Computed values

Sc2O2S (space group P-3m1) by r²SCAN => magnetization M 0.00 Bohr magnetons per atom
BaBePb3 (space group Pm-3m) by r²SCAN => magnetization M 0.00 Bohr magnetons per atom
PbSbO2Cl (space group Cmcm) by HSE => magnetization M 0.00 Bohr magnetons per atom
CeTi2O6 (space group P-31m) by r²SCAN => magnetization M 0.00 Bohr magnetons per atom